{"formula": "CCl12Ti6", "sg": "P1", "xc": "r2SCAN+U", "hull distance [meV per atom]": 96, "density ρ [g/cm³]": 2.99}
{"formula": "Br6LiNaNb", "sg": "P-31c", "xc": "r2SCAN+rVV10", "hull distance [meV per atom]": 35, "cohesive energy Ec [eV/atom]": 3.38, "density ρ [g/cm³]": 4.03}
{"formula": "Au2Rb2S4Sn", "sg": "P-1", "xc": "r2SCAN+rVV10", "hull distance [meV per atom]": 0.0, "cohesive energy Ec [eV/atom]": 3.58, "density ρ [g/cm³]": 5.31, "ΔHf (incl. SOC) [eV/atom]": -0.787}
{"formula": "O8Pb5S", "sg": "P21/c", "xc": "r²SCAN", "hull distance [meV per atom]": 0.0, "cohesive energy Ec [eV/atom]": 4.25, "density ρ [g/cm³]": 7.79, "ΔHf (incl. SOC) [eV/atom]": -1.321, "measured": "density 8.15 g/cm³, formation enthalpy -1828.9 kJ/mol, or -1.354 eV/atom (298 K)"}
{"formula": "C30H35N3O4", "sg": "P1", "xc": "r2SCAN+rVV10", "hull distance [meV per atom]": 176, "cohesive energy Ec [eV/atom]": 4.85, "density ρ [g/cm³]": 1.37}
{"formula": "PaRbTe4Tl2", "sg": "P2/m", "xc": "r2SCAN+rVV10", "hull distance [meV per atom]": 50, "cohesive energy Ec [eV/atom]": 3.58, "density ρ [g/cm³]": 6.76, "ΔHf (incl. SOC) [eV/atom]": -0.760}
{"formula": "Cs2MoS4", "sg": "Pnma", "xc": "r2SCAN+rVV10", "hull distance [meV per atom]": 0.0, "cohesive energy Ec [eV/atom]": 4.03, "density ρ [g/cm³]": 3.55}
{"formula": "Cl6MgRa2", "sg": "P21/c", "xc": "r2SCAN+rVV10", "hull distance [meV per atom]": 3, "cohesive energy Ec [eV/atom]": 4.17, "density ρ [g/cm³]": 4.75, "ΔHf (incl. SOC) [eV/atom]": -2.717}
{"formula": "C13H13N3O5", "sg": "P-1", "xc": "r2SCAN+rVV10", "hull distance [meV per atom]": 358, "cohesive energy Ec [eV/atom]": 4.87, "density ρ [g/cm³]": 1.54}
{"formula": "AgHgSI", "sg": "P212121", "xc": "r2SCAN+rVV10", "hull distance [meV per atom]": 0.0, "cohesive energy Ec [eV/atom]": 2.37, "density ρ [g/cm³]": 6.73, "ΔHf (incl. SOC) [eV/atom]": -0.260, "measured": "AgHgSI (low-temperature orthorhombic): density 6.68 g/cm³ (X-ray density)"}
{"formula": "Cl4NbORb", "sg": "C2", "xc": "r2SCAN+rVV10", "hull distance [meV per atom]": 2, "cohesive energy Ec [eV/atom]": 4.36, "density ρ [g/cm³]": 3.25}
{"formula": "Br3H2Ti", "sg": "P63/mmc", "xc": "r2SCAN+U+rVV10", "hull distance [meV per atom]": 26, "density ρ [g/cm³]": 3.30}